Computed values

Within DFT-r2SCAN, BiHfIrO6 (space group P-31c) (temperature: 600 K) is found to have a lattice thermal conductivity (κl) along [100] of 1.3 W/mK, a lattice thermal conductivity along the b axis of 1.3 W/mK and a c-axis lattice thermal conductivity of 1.4 W/mK. Within r2SCAN+rVV10, GeSeS (space group Pmm2) (temperature: 600 K) is found to have a lattice contribution to the thermal conductivity of 7.8 W/mK, a lattice contribution to thermal conductivity in the isotopically pure limit of 7.9 W/mK, a lattice thermal conductivity at a grain size of 100 nm of 6.1 W/mK, a thermal diffusivity α (lattice only) of 4.7 mm²/s, a volumetric heat capacity at constant volume of 1.66 MJ/(m³ K) and a heat-capacity-weighted anharmonic phonon linewidth as a percentage of frequency of 2.2. antiperovskite Sr3SbN (space group Pm-3m) (temperature: 300 K) was studied in r2SCAN+rVV10, where its lattice contribution to the thermal conductivity equals 2.8 W/mK, its lattice contribution to thermal conductivity in the isotopically pure limit equals 2.8 W/mK, its lattice thermal conductivity at a grain size of 100 nm equals 2.4 W/mK, its thermal diffusivity α (lattice only) equals 1.9 mm²/s, its volumetric heat capacity at constant volume equals 1.42 MJ/(m³ K) and its heat-capacity-weighted anharmonic phonon linewidth as a percentage of frequency equals 3.4. Within r2SCAN+rVV10, Sr4SnSe5 (space group I4) (at 300 K) is found to have a lattice contribution to the thermal conductivity of 3.0 W/mK, a lattice contribution to thermal conductivity in the isotopically pure limit of 3.0 W/mK, a lattice thermal conductivity at a grain size of 100 nm of 2.2 W/mK, a thermal diffusivity α (lattice only) of 2.2 mm²/s, a volumetric heat capacity at constant volume of 1.34 MJ/(m³ K) and a heat-capacity-weighted anharmonic phonon linewidth as a percentage of frequency of 3.0.